{"compound": "thallium oxide (Tl4O3)", "space_group": "P2_1/m", "system": "hole carriers", "method": "r²SCAN + spin-orbit coupling", "remark": "The undoped crystal's own electrons and holes change the coefficient by 10 μV/K or more up to 10¹⁸ per cm³ at 900 K, and the second set's often at heavier doping and lower temperature too. Those values hang on the gap, and on giving electrons and holes the same relaxation time. r2SCAN usually makes a gap too narrow. HSE06 gives these bands a gap of 1.19 eV", "S at carrier concentration 1e+18 cm⁻³ and T = 600 K [μV K⁻¹]": 630, "S at carrier concentration 1e+19 cm⁻³ and T = 600 K [μV K⁻¹]": 434, "S at carrier concentration 1e+20 cm⁻³ and T = 600 K [μV K⁻¹]": 247, "S at carrier concentration 1e+21 cm⁻³ and T = 600 K [μV K⁻¹]": 111}
{"compound": "cesium lanthanum sulfide (CsLaS2)", "space_group": "R-3m", "system": "hole carriers", "method": "r²SCAN + spin-orbit coupling", "S at carrier concentration 1e+18 cm⁻³ and T = 600 K [μV K⁻¹]": 801, "S at carrier concentration 1e+19 cm⁻³ and T = 600 K [μV K⁻¹]": 603, "S at carrier concentration 1e+20 cm⁻³ and T = 600 K [μV K⁻¹]": 406, "S at carrier concentration 1e+21 cm⁻³ and T = 600 K [μV K⁻¹]": 216}
{"compound": "Ca2SrPN", "space_group": "P4/mmm", "system": "conduction electrons", "method": "HSE06 + spin-orbit coupling", "S at carrier concentration 1e+18 cm⁻³ and T = 600 K [μV K⁻¹]": -453, "S at carrier concentration 1e+19 cm⁻³ and T = 600 K [μV K⁻¹]": -260, "S at carrier concentration 1e+20 cm⁻³ and T = 600 K [μV K⁻¹]": -107}
{"compound": "TeSO5", "space_group": "P-1", "system": "conduction electrons", "method": "HSE06 + spin-orbit coupling", "remark": "The electrons are so heavy that they may hop rather than move in bands, which the calculation assumes", "S at carrier concentration 1e+18 cm⁻³ and T = 600 K [μV K⁻¹]": -720, "S at carrier concentration 1e+19 cm⁻³ and T = 600 K [μV K⁻¹]": -522, "S at carrier concentration 1e+20 cm⁻³ and T = 600 K [μV K⁻¹]": -322, "S at carrier concentration 1e+21 cm⁻³ and T = 600 K [μV K⁻¹]": -116}
{"compound": "AuSiAs", "space_group": "C2", "system": "holes", "method": "r²SCAN + spin-orbit coupling", "remark": "The undoped crystal's own electrons and holes change the coefficient by 10 μV/K or more up to 10¹⁸ per cm³ at 600 K and up to 10¹⁹ at 900 K, and the second set's often at heavier doping and lower temperature too. Those values hang on the gap, and on giving electrons and holes the same relaxation time. r2SCAN usually makes a gap too narrow. HSE06 gives these bands a gap of 0.78 eV", "S at carrier concentration 1e+18 cm⁻³ and T = 600 K [μV K⁻¹]": 548, "S at carrier concentration 1e+19 cm⁻³ and T = 600 K [μV K⁻¹]": 401, "S at carrier concentration 1e+20 cm⁻³ and T = 600 K [μV K⁻¹]": 223, "S at carrier concentration 1e+21 cm⁻³ and T = 600 K [μV K⁻¹]": 90}
{"compound": "BiAl2S4", "space_group": "P4/nnc", "system": "holes", "method": "HSE06 + spin-orbit coupling", "S at carrier concentration 1e+18 cm⁻³ and T = 600 K [μV K⁻¹]": 698, "S at carrier concentration 1e+19 cm⁻³ and T = 600 K [μV K⁻¹]": 500, "S at carrier concentration 1e+20 cm⁻³ and T = 600 K [μV K⁻¹]": 303, "S at carrier concentration 1e+21 cm⁻³ and T = 600 K [μV K⁻¹]": 118}
{"compound": "CdBeGe2As4", "space_group": "I-4", "system": "hole carriers", "method": "HSE06 + spin-orbit coupling", "S at carrier concentration 1e+18 cm⁻³ and T = 600 K [μV K⁻¹]": 532, "S at carrier concentration 1e+19 cm⁻³ and T = 600 K [μV K⁻¹]": 341, "S at carrier concentration 1e+20 cm⁻³ and T = 600 K [μV K⁻¹]": 181, "S at carrier concentration 1e+21 cm⁻³ and T = 600 K [μV K⁻¹]": 78}
{"compound": "silver bismuth molybdenum oxide (AgBiMo2O8)", "space_group": "I-4", "system": "hole carriers", "method": "r²SCAN + spin-orbit coupling", "remark": "The holes are so heavy that they may hop rather than move in bands, which the calculation assumes", "S at carrier concentration 1e+18 cm⁻³ and T = 600 K [μV K⁻¹]": 832, "S at carrier concentration 1e+19 cm⁻³ and T = 600 K [μV K⁻¹]": 634, "S at carrier concentration 1e+20 cm⁻³ and T = 600 K [μV K⁻¹]": 435, "S at carrier concentration 1e+21 cm⁻³ and T = 600 K [μV K⁻¹]": 236}
{"compound": "TmCuPb", "space_group": "P63mc", "system": "electrons", "method": "HSE06", "S at carrier concentration 1e+18 cm⁻³ and T = 600 K [μV K⁻¹]": -19, "S at carrier concentration 1e+19 cm⁻³ and T = 600 K [μV K⁻¹]": -19, "S at carrier concentration 1e+20 cm⁻³ and T = 600 K [μV K⁻¹]": -19, "S at carrier concentration 1e+21 cm⁻³ and T = 600 K [μV K⁻¹]": -20}
{"compound": "Ca4(CN2)N2", "space_group": "Pnma", "system": "electrons", "method": "r²SCAN + spin-orbit coupling", "S at carrier concentration 1e+18 cm⁻³ and T = 600 K [μV K⁻¹]": -516, "S at carrier concentration 1e+19 cm⁻³ and T = 600 K [μV K⁻¹]": -320, "S at carrier concentration 1e+20 cm⁻³ and T = 600 K [μV K⁻¹]": -141}
{"compound": "Sr2SiSe2S2", "space_group": "P21/m", "system": "holes", "method": "HSE06 + spin-orbit coupling", "S at carrier concentration 1e+18 cm⁻³ and T = 600 K [μV K⁻¹]": 575, "S at carrier concentration 1e+19 cm⁻³ and T = 600 K [μV K⁻¹]": 378, "S at carrier concentration 1e+20 cm⁻³ and T = 600 K [μV K⁻¹]": 194, "S at carrier concentration 1e+21 cm⁻³ and T = 600 K [μV K⁻¹]": 57}
{"compound": "PtGeO4", "space_group": "C2/m", "system": "hole carriers", "method": "r²SCAN + spin-orbit coupling", "S at carrier concentration 1e+18 cm⁻³ and T = 600 K [μV K⁻¹]": 809, "S at carrier concentration 1e+19 cm⁻³ and T = 600 K [μV K⁻¹]": 610, "S at carrier concentration 1e+20 cm⁻³ and T = 600 K [μV K⁻¹]": 413, "S at carrier concentration 1e+21 cm⁻³ and T = 600 K [μV K⁻¹]": 220}
{"compound": "scandium tungsten nitride (ScWN3)", "space_group": "P2_1/m", "system": "conduction electrons", "method": "r²SCAN + spin-orbit coupling", "S at carrier concentration 1e+18 cm⁻³ and T = 600 K [μV K⁻¹]": -570, "S at carrier concentration 1e+19 cm⁻³ and T = 600 K [μV K⁻¹]": -374, "S at carrier concentration 1e+20 cm⁻³ and T = 600 K [μV K⁻¹]": -193, "S at carrier concentration 1e+21 cm⁻³ and T = 600 K [μV K⁻¹]": -94}
{"compound": "potassium holmium vanadium oxide (K3HoV2O8)", "space_group": "P-3m1", "system": "hole carriers", "method": "r²SCAN + spin-orbit coupling", "S at carrier concentration 1e+18 cm⁻³ and T = 600 K [μV K⁻¹]": 821, "S at carrier concentration 1e+19 cm⁻³ and T = 600 K [μV K⁻¹]": 623, "S at carrier concentration 1e+20 cm⁻³ and T = 600 K [μV K⁻¹]": 425, "S at carrier concentration 1e+21 cm⁻³ and T = 600 K [μV K⁻¹]": 227}
{"compound": "BaSi2O2N2", "space_group": "Pbcn", "system": "hole carriers", "method": "r²SCAN + spin-orbit coupling", "S at carrier concentration 1e+18 cm⁻³ and T = 600 K [μV K⁻¹]": 706, "S at carrier concentration 1e+19 cm⁻³ and T = 600 K [μV K⁻¹]": 508, "S at carrier concentration 1e+20 cm⁻³ and T = 600 K [μV K⁻¹]": 314, "S at carrier concentration 1e+21 cm⁻³ and T = 600 K [μV K⁻¹]": 150}
{"compound": "orthorhombic SiS2", "space_group": "Ibam", "system": "holes", "method": "HSE06 + spin-orbit coupling", "S at carrier concentration 1e+18 cm⁻³ and T = 600 K [μV K⁻¹]": 712, "S at carrier concentration 1e+19 cm⁻³ and T = 600 K [μV K⁻¹]": 513, "S at carrier concentration 1e+20 cm⁻³ and T = 600 K [μV K⁻¹]": 316, "S at carrier concentration 1e+21 cm⁻³ and T = 600 K [μV K⁻¹]": 127}
{"compound": "barium strontium zinc fluoride (BaSrZn2F8)", "space_group": "I-4", "system": "hole carriers", "method": "HSE06 + spin-orbit coupling", "S at carrier concentration 1e+18 cm⁻³ and T = 600 K [μV K⁻¹]": 733, "S at carrier concentration 1e+19 cm⁻³ and T = 600 K [μV K⁻¹]": 535, "S at carrier concentration 1e+20 cm⁻³ and T = 600 K [μV K⁻¹]": 338, "S at carrier concentration 1e+21 cm⁻³ and T = 600 K [μV K⁻¹]": 148}
{"compound": "antipolar orthorhombic zirconia", "system": "conduction electrons", "method": "r²SCAN + spin-orbit coupling", "S at carrier concentration 1e+18 cm⁻³ and T = 600 K [μV K⁻¹]": -702, "S at carrier concentration 1e+19 cm⁻³ and T = 600 K [μV K⁻¹]": -504, "S at carrier concentration 1e+20 cm⁻³ and T = 600 K [μV K⁻¹]": -310, "S at carrier concentration 1e+21 cm⁻³ and T = 600 K [μV K⁻¹]": -137}
{"compound": "hexagonal monocalcium aluminate", "system": "hole carriers", "method": "r²SCAN + spin-orbit coupling", "S at carrier concentration 1e+18 cm⁻³ and T = 600 K [μV K⁻¹]": 735, "S at carrier concentration 1e+19 cm⁻³ and T = 600 K [μV K⁻¹]": 537, "S at carrier concentration 1e+20 cm⁻³ and T = 600 K [μV K⁻¹]": 339, "S at carrier concentration 1e+21 cm⁻³ and T = 600 K [μV K⁻¹]": 149}
{"compound": "Ba2CaP2O8", "space_group": "C2/m", "system": "hole carriers", "method": "HSE06 + spin-orbit coupling", "remark": "The holes are so heavy that they may hop rather than move in bands, which the calculation assumes", "S at carrier concentration 1e+18 cm⁻³ and T = 600 K [μV K⁻¹]": 807, "S at carrier concentration 1e+19 cm⁻³ and T = 600 K [μV K⁻¹]": 608, "S at carrier concentration 1e+20 cm⁻³ and T = 600 K [μV K⁻¹]": 410, "S at carrier concentration 1e+21 cm⁻³ and T = 600 K [μV K⁻¹]": 213}
{"compound": "C14H12CdN8S2", "space_group": "P-1", "system": "hole carriers", "method": "r²SCAN + spin-orbit coupling", "remark": "The holes are so heavy that they may hop rather than move in bands, which the calculation assumes", "S at carrier concentration 1e+18 cm⁻³ and T = 600 K [μV K⁻¹]": 784, "S at carrier concentration 1e+19 cm⁻³ and T = 600 K [μV K⁻¹]": 586, "S at carrier concentration 1e+20 cm⁻³ and T = 600 K [μV K⁻¹]": 388, "S at carrier concentration 1e+21 cm⁻³ and T = 600 K [μV K⁻¹]": 199}
{"compound": "ScMg2SbO6", "space_group": "R3", "system": "hole carriers", "method": "HSE06 + spin-orbit coupling", "S at carrier concentration 1e+18 cm⁻³ and T = 600 K [μV K⁻¹]": 867, "S at carrier concentration 1e+19 cm⁻³ and T = 600 K [μV K⁻¹]": 669, "S at carrier concentration 1e+20 cm⁻³ and T = 600 K [μV K⁻¹]": 470, "S at carrier concentration 1e+21 cm⁻³ and T = 600 K [μV K⁻¹]": 274}
{"compound": "Sr2BiGaO6", "space_group": "I4/m", "system": "holes", "method": "r²SCAN + spin-orbit coupling", "remark": "The undoped crystal's own electrons and holes change the coefficient by 10 μV/K or more up to 10¹⁹ per cm³ at 900 K, and the second set's often at heavier doping and lower temperature too. Those values hang on the gap, and on giving electrons and holes the same relaxation time. r2SCAN usually makes a gap too narrow. HSE06 gives these bands a gap of 1.80 eV", "S at carrier concentration 1e+18 cm⁻³ and T = 600 K [μV K⁻¹]": 811, "S at carrier concentration 1e+19 cm⁻³ and T = 600 K [μV K⁻¹]": 614, "S at carrier concentration 1e+20 cm⁻³ and T = 600 K [μV K⁻¹]": 415, "S at carrier concentration 1e+21 cm⁻³ and T = 600 K [μV K⁻¹]": 218}
{"compound": "zinc indium sulfide (Zn3In2S6)", "space_group": "P3m1", "system": "conduction electrons", "method": "HSE06 + spin-orbit coupling", "S at carrier concentration 1e+18 cm⁻³ and T = 600 K [μV K⁻¹]": -390, "S at carrier concentration 1e+19 cm⁻³ and T = 600 K [μV K⁻¹]": -202, "S at carrier concentration 1e+20 cm⁻³ and T = 600 K [μV K⁻¹]": -65}
{"compound": "CaC2O2N2 (calcium cyanate)", "space_group": "R3c", "system": "conduction electrons", "method": "r²SCAN + spin-orbit coupling", "S at carrier concentration 1e+18 cm⁻³ and T = 600 K [μV K⁻¹]": -774, "S at carrier concentration 1e+19 cm⁻³ and T = 600 K [μV K⁻¹]": -575, "S at carrier concentration 1e+20 cm⁻³ and T = 600 K [μV K⁻¹]": -376, "S at carrier concentration 1e+21 cm⁻³ and T = 600 K [μV K⁻¹]": -173}
{"compound": "hexagonal gallium(II) sulfide", "system": "hole carriers", "method": "r²SCAN + spin-orbit coupling", "S at carrier concentration 1e+18 cm⁻³ and T = 600 K [μV K⁻¹]": 579, "S at carrier concentration 1e+19 cm⁻³ and T = 600 K [μV K⁻¹]": 381, "S at carrier concentration 1e+20 cm⁻³ and T = 600 K [μV K⁻¹]": 189}
{"compound": "yttrium nickel bromide (Y6NiBr10)", "space_group": "P-1", "system": "hole carriers", "method": "r²SCAN + spin-orbit coupling", "remark": "The undoped crystal's own electrons and holes change the coefficient by 10 μV/K or more up to 10¹⁹ per cm³ at 600 K and up to 10²⁰ at 900 K, and the second set's often at heavier doping and lower temperature too. Those values, of which some even have their sign reversed, hang on the gap, and on giving electrons and holes the same relaxation time. r2SCAN usually makes a gap too narrow. HSE06 gives these bands a gap of 0.86 eV", "S at carrier concentration 1e+18 cm⁻³ and T = 600 K [μV K⁻¹]": 22, "S at carrier concentration 1e+19 cm⁻³ and T = 600 K [μV K⁻¹]": 461, "S at carrier concentration 1e+20 cm⁻³ and T = 600 K [μV K⁻¹]": 290, "S at carrier concentration 1e+21 cm⁻³ and T = 600 K [μV K⁻¹]": 104}
{"compound": "Mg2V2O7 (magnesium pyrovanadate)", "space_group": "C2/c", "system": "conduction electrons", "method": "HSE06 + spin-orbit coupling", "S at carrier concentration 1e+18 cm⁻³ and T = 600 K [μV K⁻¹]": -780, "S at carrier concentration 1e+19 cm⁻³ and T = 600 K [μV K⁻¹]": -582, "S at carrier concentration 1e+20 cm⁻³ and T = 600 K [μV K⁻¹]": -383, "S at carrier concentration 1e+21 cm⁻³ and T = 600 K [μV K⁻¹]": -184}
{"compound": "GeO2", "space_group": "Ama2", "system": "electrons", "method": "r²SCAN + spin-orbit coupling", "S at carrier concentration 1e+18 cm⁻³ and T = 600 K [μV K⁻¹]": -492, "S at carrier concentration 1e+19 cm⁻³ and T = 600 K [μV K⁻¹]": -297, "S at carrier concentration 1e+20 cm⁻³ and T = 600 K [μV K⁻¹]": -123}
{"compound": "SrIn2N2", "space_group": "P63/mmc", "system": "electrons", "method": "HSE06 + spin-orbit coupling", "S at carrier concentration 1e+18 cm⁻³ and T = 600 K [μV K⁻¹]": -333, "S at carrier concentration 1e+19 cm⁻³ and T = 600 K [μV K⁻¹]": -153, "S at carrier concentration 1e+20 cm⁻³ and T = 600 K [μV K⁻¹]": -43}
{"compound": "CaNbO2N (calcium niobium oxynitride)", "space_group": "Pmc2_1", "system": "conduction electrons", "method": "HSE06 + spin-orbit coupling", "S at carrier concentration 1e+18 cm⁻³ and T = 600 K [μV K⁻¹]": -719, "S at carrier concentration 1e+19 cm⁻³ and T = 600 K [μV K⁻¹]": -521, "S at carrier concentration 1e+20 cm⁻³ and T = 600 K [μV K⁻¹]": -327, "S at carrier concentration 1e+21 cm⁻³ and T = 600 K [μV K⁻¹]": -147}
{"compound": "sodium copper selenide (NaCuSe)", "space_group": "P4/nmm", "system": "conduction electrons", "method": "HSE06 + spin-orbit coupling", "S at carrier concentration 1e+18 cm⁻³ and T = 600 K [μV K⁻¹]": -342, "S at carrier concentration 1e+19 cm⁻³ and T = 600 K [μV K⁻¹]": -160, "S at carrier concentration 1e+20 cm⁻³ and T = 600 K [μV K⁻¹]": -50}